First-principles data

Fe₄RuCo₄Ni in No. 6 was studied in PBEsol+SOC (remark: doubtful: the cell and its end members may not have kept one structure), where its ΔE_mix vs. P4/m Fe₅Co₄Ni and P4/m Ru₅Co₄Ni equals 27.44 meV per atom.